Simulation summary

rVV10 predicts that C12H10CuN12 (space group No. 2) (+1.5% (001) biaxial strain) has a largest on-site spin moment of 0.616 μ_B, a strain energy E_s of 0.334 meV atom⁻¹ and a mean biaxial stress (tension positive) of 0.316 GPa.

PBEsol predicts that Co4V2SiGe3 (space group No. 38) (remark: doubtful: the cells may be in different spin or electronic states, so their differences needn't come from the stated change) has a largest on-site spin moment of 1.478 μ_B and an energy relative to the composition-weighted average of Co2VSi2 and Co2VGe2 in their I4/mmm forms of -5.622 meV atom⁻¹.

r2SCAN+rVV10 predicts that Ca2NiN2 (space group No. 139) has a largest on-site spin moment of 1.121 μ_B.

HSE12 predicts that a thin (010)-oriented layer of RbCo3O6 (around 13 Å in thickness, indices relative to the ordered structure's axes) has a largest on-site spin moment of 2.549 μ_B.

r2SCAN gives SrCoGaO6 (space group P-31c) a largest on-site spin moment of 1.392 μ_B and an E − E(P312 ordering) of 0.302 meV atom⁻¹.

PBEsol gives Mg3VO4 (space group No. 13) (-3.6% (100) biaxial strain) a largest on-site spin moment of 1.840 μ_B and a mean biaxial stress (tension positive) of -14.22 GPa.

r2SCAN gives FrOsF6 (space group R-3) a largest on-site spin moment of 1.675 μ_B.